Crystal	Space group	Theory	Result
TiAuIn	F-43m	r2SCAN	maximum Pockels coefficient r$_{max}$ 0.79 pm/V; maximum electro-optic figure of merit n³r 97.0 pm/V; maximum electro-optic figure of merit n³r/ε (ε along the field) 3.33 pm/V; refractive index n 4.973
Ag$_{3}$TaS$_{4}$	No. 215	r2SCAN and r2SCAN+rVV10	maximum Pockels coefficient r$_{max}$ 0.34 pm/V; maximum electro-optic figure of merit n³r 3.28 pm/V; maximum electro-optic figure of merit n³r/ε (ε along the field) 0.67 pm/V; refractive index n 2.135
La$_{3}$Si$_{2}$O$_{7}$Cl$_{3}$	No. 4	r2SCAN	maximum Pockels coefficient r$_{max}$ 1.61 pm/V; maximum electro-optic figure of merit n³r 10.9 pm/V; maximum electro-optic figure of merit n³r/ε (ε along the field) 0.84 pm/V
soluble anhydrite (CaSO$_{4}$)	No. 180	r2SCAN	maximum Pockels coefficient r$_{max}$ 0.14 pm/V; maximum electro-optic figure of merit n³r 0.50 pm/V; maximum electro-optic figure of merit n³r/ε (ε along the field) 0.10 pm/V
BaZn$_{2}$(BO$_{3}$)$_{2}$	No. 19	r2SCAN	maximum Pockels coefficient r$_{max}$ 1.74 pm/V; maximum electro-optic figure of merit n³r 9.18 pm/V; maximum electro-optic figure of merit n³r/ε (ε along the field) 0.65 pm/V
BaMg3TiN4	Cm	r2SCAN	maximum Pockels coefficient r$_{max}$ 5.41 pm/V; maximum electro-optic figure of merit n³r 74.8 pm/V; maximum electro-optic figure of merit n³r/ε (ε along the field) 4.67 pm/V
SrCaMgAsP	Cmc21	r2SCAN and r2SCAN+rVV10	maximum Pockels coefficient r$_{max}$ 1.75 pm/V; maximum electro-optic figure of merit n³r 35.6 pm/V; maximum electro-optic figure of merit n³r/ε (ε along the field) 2.35 pm/V
RhSbTe	P213	r2SCAN	maximum Pockels coefficient r$_{max}$ 0.32 pm/V; maximum electro-optic figure of merit n³r 36.1 pm/V; maximum electro-optic figure of merit n³r/ε (ε along the field) 1.22 pm/V; refractive index n 4.813